Computed values

Q: What does r2SCAN + SOC give for monoclinic BaMnRbS4 (P21/m, No. 11)?
A: The orbital moments (spins along b, Mn) is -0.007 μB.

Q: What does r2SCAN + SOC give for low-temperature phase manganese bismuth (P63/mmc, No. 194)?
A: The orbital moments (spins along c, Mn) is 0.055 μB and the orbital moments (spins along a, Mn) is 0.084 μB.

Task: estimate the r2SCAN + SOC result for V2CrIr2CuAl2 (P-4m2).
Answer: orbital moments (spins along c, V) -0.002 μB

Q: What does r2SCAN + SOC give for RhPt2Cu (R-3m)?
A: The orbital moments (spins along c, Cu) is 0.001 μB and the orbital moments (spins along a, Cu) is -0.006 μB.

Task: estimate the r2SCAN + SOC result for orthorhombic CuNi2Pt2 (Immm, No. 71).
Answer: orbital moments (spins along a, Pt) 0.090 μB

Q: What does r2SCAN + SOC give for Y2Fe2Ir3B4 (Fmmm)?
A: The orbital moments (spins along c, Fe) is 0.051 μB.

Q: What does r2SCAN + SOC give for rhombohedral Co2Mn3 (R-3m, No. 166)?
A: The orbital moments (spins along c, Co) is 0.046 μB and the orbital moments (spins along a, Co) is 0.047 μB.

Q: What does r2SCAN + SOC give for cubic CMn3Sc (Pm-3m, No. 221)?
A: The orbital moments (spins along [1 −1 −1], Sc) is -0.003 μB and the orbital moments (spins along [110], Sc) is 0.000 μB.

Task: estimate the r2SCAN + SOC result for MgCoRh2C (P4/mmm).
Answer: orbital moments (spins along c, Co) 0.081 μB and orbital moments (spins along c, Rh) 0.002 μB

Task: estimate the r2SCAN + SOC result for hexagonal AlCrH6K (P-6m2, No. 187).
Answer: orbital moments (spins along a, Cr) -0.016 μB

Q: What does r2SCAN + SOC give for monoclinic Mn2Se6Ta (C2/m, No. 12)?
A: The orbital moments (spins along b, Ta) is -0.025 μB.

Task: estimate the r2SCAN + SOC result for tetragonal CoFeTi2 (P4/mmm, No. 123).
Answer: orbital moments (spins along c, Co) 0.040 μB and orbital moments (spins along a, Co) 0.041 μB

Task: estimate the r2SCAN + SOC result for orthorhombic MnO4Sb (Cmmm, No. 65).
Answer: orbital moments (spins along [0.02 1 0], Mn) -0.025 μB

Q: What does r2SCAN + SOC give for monoclinic Cr2Cu5O18P4 (C2/m, No. 12)?
A: The orbital moments (spins along [0.16 0 1], Cr) is -0.026 μB and the orbital moments (spins along b, Cr) is -0.025 μB.

Q: What does r2SCAN + SOC give for tetragonal CoGeRh4Zn2 (P4/mmm, No. 123)?
A: The orbital moments (spins along c, Co) is 0.085 μB and the orbital moments (spins along a, Co) is 0.094 μB.

Task: estimate the r2SCAN + SOC result for rhombohedral Ca3KO6Rh (R-3c, No. 167).
Answer: orbital moments (spins along c, Rh) 0.001 μB, orbital moments (spins along c, O) 0.004 μB, orbital moments (spins along a, Rh) 0.116 μB and orbital moments (spins along a, O) 0.009 μB

Q: What does r2SCAN + SOC give for FeCo2Ni (I-4m2)?
A: The orbital moments (spins along c, Ni) is 0.039 μB and the orbital moments (spins along a, Ni) is 0.035 μB.

Task: estimate the r2SCAN + SOC result for tetragonal FeTaY (P4/nmm, No. 129).
Answer: orbital moments (spins along c, Y) -0.001 μB, orbital moments (spins along c, Fe) 0.044 μB and orbital moments (spins along a, Fe) 0.031 μB

Q: What does r2SCAN + SOC give for orthorhombic Al6CuMn5 (Cmmm, No. 65)?
A: The orbital moments (spins along a, Cu) is 0.004 μB and the orbital moments (spins along b, Cu) is 0.004 μB.

Q: What does r2SCAN + SOC give for rhombohedral Bi2CaFeO6 (R3, No. 146)?
A: The orbital moments (spins along [1 0.42 0.70], Fe) is 0.012 μB and the orbital moments (spins along [−0.16 1 0.04], Fe) is 0.013 μB.

Task: estimate the r2SCAN + SOC result for Fe2IrPd (P4/mmm).
Answer: orbital moments (spins along c, Fe) 0.077 μB and orbital moments (spins along a, Fe) 0.066 μB

Task: estimate the r2SCAN + SOC result for tetragonal CrFeTiV (P4mm, No. 99).
Answer: orbital moments (spins along c, V) -0.019 μB and orbital moments (spins along a, V) -0.020 μB

Q: What does r2SCAN + SOC give for orthorhombic CoGa3 (Cmcm, No. 63)?
A: The orbital moments (spins along c, Co) is 0.024 μB.

Task: estimate the r2SCAN + SOC result for hexagonal MnSi3Ta2 (P63/mmc, No. 194).
Answer: orbital moments (spins along c, Mn) 0.079 μB